Computed values

Task: estimate the r²SCAN+rVV10 result for Rb$_2$Hg$_2$PdBr$_8$ in C2/m, #12.
Answer: conventional cell volume (26 atoms) 808.6 Å³

Q: What does PET-OMAD-S (machine-learned potential) give for TlCuSe in P6$_3$/mmc, #194?
A: The unit cell volume is 136.8 Å³, the number of formula units Z is 2 and the volume per atom is 22.80 Å³.

Task: estimate the rev-vdW-DF2 result for RuOCl2 in Immm.
Answer: unit cell volume (Z = 2) 146.7 Å³

Task: estimate the HSE06+D3 result for NbVO$_4$ in I4$_1$md, #109.
Answer: unit cell volume (Z = 4) 258.7 Å³ and volume per atom 10.78 Å³

Q: What does hybrid DFT (HSE06) give for GeC$_2$N$_4$ in Pn-3m, #224?
A: The unit cell volume is 320.5 Å³ and the number of atoms in the cell is 14.

Q: What does MACE-MPA-0 (machine-learned potential) give for HfZr$_3$O$_8$ in P422, #89?
A: The unit-cell volume is 137.7 Å³ and the number of formula units Z is 1.

Q: What does HSEsol give for Rb$_4$HfO$_2$(O$_2$)$_2$ in P2$_1$2$_1$2, #18?
A: The conventional cell volume is 421.3 Å³ and the number of atoms in the cell is 22.

Task: estimate the DFT (r2SCAN) result for Tl3TaS4 in I-43m.
Answer: conventional cell volume 465.0 Å³ and number of formula units Z 2